First-principles data

Formula; Symmetry; Case; Functional; Remark; Result; measured
Eu₂SiO₃Cl₂; No. 87; -; DFT-r2SCAN; -; splitting between the top valence band and the next same-spin band 0.00 eV; -
ZrPt₆Cd; No. 123; -; DFT-r2SCAN; -; "average Bader charge of Zr 1.96 e; average Bader charge of Pt -0.45 e; average Bader charge of Cd 0.73 e"; -
AcTe₂; No. 129; -; r²SCAN+rVV10; -; E_f -1.68 eV/atom; -
Pd₇P₂Te; No. 139; -; DFT-r2SCAN; -; cell volume per atom 15.9 Å³ per atom; -
YMgAg; No. 189; -; DFT-r2SCAN; -; DOS(E_F) 0.79 per eV per atom; -
LuTeBr; Pmmn; -; DFT-HSE06; -; calculated band gap energy E_g of the free-standing monolayer 2.03 eV; -
SrSnO₃; No. 15; -; DFT-r2SCAN; -; "5s-projected electron count per Sn site in the occupied bands 0.7; mean energy of the filled tin 5s states measured from the valence band edge -6.01 eV; 5p-projected electron count per Sn site in the occupied bands 0.9; mean energy of the filled tin 5p states measured from the valence band edge -3.38 eV; 2p-projected electron count per O site in the occupied bands 5.1; mean energy of the filled oxygen 2p states measured from the valence band edge -1.76 eV"; -
GdFe₂Ge₂; No. 139; -; DFT-r2SCAN; -; "average Bader charge of Gd 1.54 e; average Bader charge of Fe 0.17 e; average Bader charge of Ge -0.94 e"; -
Ca₂SnTe₃; No. 164; -; rev-vdW-DF2; -; lowest zone-centre optic mode frequency (negative when imaginary) 56.42 cm-1; -
TlMoF₄; No. 15; -; DFT-HSE06; -; magnitude of the largest Mo magnetic moment within atomic spheres 1.71 μ_B; -
AgCuInGaTe4; I-4; (001) surface, ending in half a plane of Te over AgGa, from the bulk band edges; r²SCAN+rVV10; -; surface ionization potential (IP) 4.63 eV; -
C2H5Cd2N5O8S2; P-1; -; DFT-r2SCAN; -; r2SCAN gap without SOC 3.19 eV; -
Mg₃SeS₂; No. 71; mobile electrons; r²SCAN with spin–orbit coupling; -; "thermopower at 600 K for a doping level of 1e+18 cm⁻³ -542 μV K⁻¹; thermopower at 600 K for a doping level of 1e+19 cm⁻³ -346 μV K⁻¹; thermopower at 600 K for a doping level of 1e+20 cm⁻³ -162 μV K⁻¹; thermopower at 600 K for a doping level of 1e+21 cm⁻³ -47 μV K⁻¹"; -
Fm-3m NiSi2(111) on P21/c LaVO4(001); -; -; r²SCAN+rVV10 with HSE06 band edges; this method failed a lab check: a barrier's change between two metals on one substrate; "n-SBH 0.67 eV; p-SBH 4.45 eV"; -
La₆ZnGa; No. 139; -; DFT-r2SCAN; -; "V_zz(Ga) -2.13 ×10²¹ V/m²; gallium electric field gradient (EFG) asymmetry parameter 0.00; Ga quadrupolar coupling magnitude 8.79 MHz; highest Ga NQR frequency 4.39 MHz"; -
ZrGe2; P6222; -; DFT-r2SCAN; -; "density ρ 7.230 g cm⁻³; mean nearest-neighbor separation 2.783 Å; lattice parameter a 5.155 Å; c-axis lattice parameter 7.082 Å; avg. NN distance at the Ge site (14 neighbors) 3.070 Å"; -
BaSiO₃; No. 166; Li interstitial; r²SCAN, against HSE06's band edges; -; "depth of the donor charge transition level from the CBM 1.40 eV; acceptor transition level relative to the valence band maximum 3.91 eV; depth of the defect's deepest level from the nearer band edge 1.40 eV"; -
Sn4STe3; R-3m; +1% uniaxial strain along [11-20]; PET-OMAD-S (machine-learned potential); -; cell volume per atom 29.0 Å³ per atom; -
Y₂Zn₃Ge₄; No. 64; -; DFT-r2SCAN; -; "optical dielectric constant (real part, 633 nm) -1.4; imaginary part of the dielectric constant at a wavelength of 633 nm 26"; -
HfMoSi; Pnma; -; DFT-r2SCAN; -; "V_zz(Hf) 7.29 ×10²¹ V/m²; hafnium electric field gradient (EFG) asymmetry parameter 0.26; Hf quadrupolar coupling magnitude 594 MHz; highest Hf NQR frequency 126 MHz; V_zz(Mo) -6.38 ×10²¹ V/m²; molybdenum electric field gradient (EFG) asymmetry parameter 0.97"; -
Sr₆YCr(BO₃)₆; No. 148; -; r²SCAN+U; without LO-TO splitting; top zone-centre optical mode 1317 cm-1; -
Sr₅N₂Se₂; No. 12; temp. 300 K; r²SCAN+rVV10; -; "intragranular κ_lat along the a axis (grain size 100 nm) 1.4 W/m·K; intragranular κ_lat along the b axis (grain size 100 nm) 1.8 W/m·K; phonon thermal conductivity in the c direction inside one 100 nm grain 1.4 W/m·K"; -
orthorhombic YCoO₃; -; Hf at the Y position, chemical potentials set by the host's decomposition products; r²SCAN with HSE06 band edges; -; formation energy (charge +1, Fermi level at VBM) -1.38 eV; -
cubic double perovskite Sr2MnWO6; Fm-3m; -; r²SCAN+U; -; "energy above hull (E_hull) 28 meV atom⁻¹; density ρ 6.48 g cm⁻³"; density 6.59 g/cm³ (cubic, (NH4)3FeF6 type, calculated from lattice constant)